Calculated properties

Calculations on ordered Sc₀.₂₅Ga₀.₅Al₀.₂₅N (space group Amm2) (under uniaxial strain of +0.75% in the [100] direction) with PBEsol on HSE06 bands + spin-orbit coupling yield an electron mobility at 300 K (mean over directions) of 1082 cm²/(V s), an electron mobility at 300 K (along the stress) of 1166 cm²/(V s), an electron mobility at 300 K (across the stress, on average) of 1040 cm²/(V s), a hole mobility at 300 K (mean over directions) of 34.48 cm²/(V s), a hole mobility at 300 K (along the stress) of 11.83 cm²/(V s) and a hole mobility at 300 K (across the stress, on average) of 45.81 cm²/(V s).
With PBEsol on HSE06 bands + spin-orbit coupling, we obtain for CdZnS2 (space group P-4m2) (+0.8% uniaxial strain along [001]) an electron mobility at 300 K (mean over directions) of 406.8 cm²/(V s), an electron mobility at 300 K (along the stress) of 409.9 cm²/(V s), an electron mobility at 300 K (across the stress, on average) of 405.3 cm²/(V s), a hole mobility at 300 K (mean over directions) of 43.30 cm²/(V s), a hole mobility at 300 K (along the stress) of 41.14 cm²/(V s) and a hole mobility at 300 K (across the stress, on average) of 44.38 cm²/(V s).